Compound, Space group, Theory, ΔHf [eV atom⁻¹]
hexagonal KBaGeO3F, P-6m2, SevenNet-0 (machine-learned potential), -2.2
trigonal SrBi2O6, P-31m, r²SCANh, -1.5
orthorhombic MnFeP2, Pmc2_1, r²SCAN+rVV10, -0.5
chalcopyrite AgAlSe2, I-42d, HSEsol, -0.8